Computed values

ErBiW2O9 (Pnma), on the r2SCAN structure; DD-RSH-CAM (remark: 4f levels left out); computed band gap 5.16 eV
potassium sodium ytterbium selenide (KNaYb2Se4) (P-6m2), 1/1 SL; HSE (remark: doubtful: two programs disagree under PBEsol; 4f levels left out); computed band gap 2.81 eV
Ga2Tl2Se3Te (R3m), biaxial ε_∥ = +0.8%, (0001) plane; HSE06+D3(BJ); computed band gap 0.39 eV
Ta-W-Ru compound Ta3W2Ru (P3m1); LDA; computed band gap 0.00 eV